r2SCAN+rVV10 with HSE06 band edges gives a F dopant on a S site in In1 Na1 S4 Sn1 (I-4, tetragonal) (remark: further charges may be stable) an E_ZPL (hole capture, initial charge -1) of 2.02 eV, a relaxation energy E_rel (hole capture, initial charge -1) of 1.33 eV, a vertical emission energy for radiative hole capture by the -1 state of 0.69 eV and a 300 K emission peak width (FWHM) for capture of a VBM hole by the -1 charge state of 0.62 eV.
r2SCAN gives AlSbO4 (Cmmm) (at 300 K) a median group velocity of heat-carrying phonons along the direction of highest thermal conductivity of 4.3 km s⁻¹ and a τ_median of heat carriers along the axis of largest κ of 9.9 ps.
r2SCAN+U shifted to the HSE06 gap predicts that F6 Li1 Mo1 Na1 (C2/c, monoclinic) has a calculated onset–gap separation (E_onset − E_gap) of 3.14 eV, a photon energy hν at the 10 per micron onset of direct absorption of 5.83 eV, a direct absorption coefficient at 589 nm of 0.00 per μm and a η_max of an ideal 0.5 μm thick solar cell (direct transitions only) of 1.7 %.
r2SCAN predicts that In4 Ir1 Mg1 (Pmma, orthorhombic) has an unscreened intraband plasma energy of 4.09 eV, a lowest unscreened intraband plasma energy over electric-field directions of 3.67 eV, an energy of the lowest plasmon mode of 12.69 eV, a negative of the ratio of the real to the imaginary part of the permittivity at 633 nm of 0.02, a solar absorptivity of the opaque material of 39 % and a T_lum (film thickness 10 nm) of 14 %.